RbCuVTe₃ in P2₁/m, No. 11 by r2SCAN+rVV10 → minimum Cu–Te interatomic distance 2.54 angstrom, minimum V–Te interatomic distance 2.69 angstrom, minimum Rb–Te interatomic distance 3.59 angstrom
Cr₂MnRu in Pmmm, No. 47 by r2SCAN meta-GGA → nearest-neighbour spacing d(Cr–Cr) 2.59 angstrom, minimum Mn–Ru interatomic distance 2.59 angstrom
C₁₄H₂₈Eu₂N₄O₂₄ in P1̄, No. 2 by r2SCAN+rVV10 → minimum H–O interatomic distance 0.97 angstrom, minimum H–C interatomic distance 1.08 angstrom, minimum C–O interatomic distance 1.25 angstrom, minimum N–C interatomic distance 1.32 angstrom, minimum Eu–O interatomic distance 2.39 angstrom
GdTa₆Cl₁₈ in R3̄, No. 148 by r2SCAN+rVV10 → minimum Ta–Cl interatomic distance 2.44 angstrom, minimum Gd–Cl interatomic distance 2.67 angstrom
NaBa3IrO6 in R-3c by r2SCAN meta-GGA → minimum Ir–O interatomic distance 2.00 angstrom, minimum Na–O interatomic distance 2.41 angstrom, minimum Ba–O interatomic distance 2.70 angstrom
ScF₃ in P6/mmm, No. 191 by r2SCAN meta-GGA → minimum Sc–F interatomic distance 2.02 angstrom
EuV₂O₂F₈ in P1̄, No. 2 by r2SCAN+rVV10 → minimum V–O interatomic distance 1.55 angstrom, minimum V–F interatomic distance 1.83 angstrom, minimum Eu–F interatomic distance 2.37 angstrom
HfCo₃P₂ in C2/m, No. 12 by r2SCAN meta-GGA → minimum Co–P interatomic distance 2.11 angstrom, minimum Hf–P interatomic distance 2.70 angstrom, minimum Hf–Co interatomic distance 2.73 angstrom